HSE06 hybrid DFT run on HfO2 [Pca21], Si on Hf's site next to Si on Hf's site (remark: shallow levels aren't counted) finished: most negative stable charge state = -2 e